Calculated properties

Crystal & Symmetry & Case & Functional & Calculated first bright exciton energy (based on the G0W0 gap) [eV] \\
\hline
Li₃PO₂S₂ & P2₁/c & gap: G0W0 & the Bethe-Salpeter equation (on r2SCAN's bands, from G0W0's gap) & 5.21 \\